Computed values

[DFT (r2SCAN)] Sc2Mn12P7 in No. 174: energy of formation = -0.7 eV/atom
[DFT (r2SCAN)] KAgP2O6 in No. 14, at a temperature of 300 K: median speed (heat carriers) = 1.7 km/s, median lifetime (heat carriers) = 2.6 ps
[HSE06 with spin–orbit coupling] HgBeTe2 in Cm: undoped carriers of each sign (900 K) = 7.7e+15 per cm³
[r2SCAN+rVV10] LaCu2(0001) deposited on Hf3Te2(001): work of separation = 1.39 J/m², shortest distance across = 3.26 Å, contact potential = -1.36 eV
[r2SCAN+rVV10] ScCoNi3As4 in No. 25: density = 7.16 g/cm³, energy above competing phases = 96 meV/atom, cohesive energy = 4.51 eV/atom, states at Fermi level = 0.47 per eV per atom
[HSE06 with spin–orbit coupling] mazorite (barium phosphate), mobile holes (h⁺): highest power factor over relaxation time (300 K) = 13 ×10¹⁰ W/(m K² s), highest power factor over relaxation time (600 K) = 21 ×10¹⁰ W/(m K² s), highest power factor over relaxation time (900 K) = 21 ×10¹⁰ W/(m K² s)
[r2SCAN+rVV10] YBiTe3 in No. 160 (remark: the crystal is unstable): energy given off on taking up O2 = 8.67 eV per molecule
[hybrid DFT (HSE06)] KBaB5O9 in No. 14, structure from r2SCAN relaxation: calculated band gap = 6.8 eV
[DFT (r2SCAN)] Hf3NiAu2Zn3 in No. 189: electrons per atom (filled shells, Hf 5d) = 3.3, band centre from the Fermi level (filled shells, Hf 5d) = -2.55 eV, electrons per atom (filled shells, Ni 3d) = 8.9, band centre from the Fermi level (filled shells, Ni 3d) = -1.97 eV, electrons per atom (filled shells, Au 5d) = 9.4, band centre from the Fermi level (filled shells, Au 5d) = -5.88 eV
[DFT-PBEsol] MgScBi in No. 129: bulk modulus = 47 GPa
[DFT (r2SCAN)] MoSi2-type Hf2Cu, (102) surface plane: surface energy = 2.1 J/m2
[r2SCAN+rVV10] Lu2O3(110) deposited on AlSb(110): work of separation = 0.86 J/m², shortest distance across = 1.77 Å, interface dipole = -2.08 eV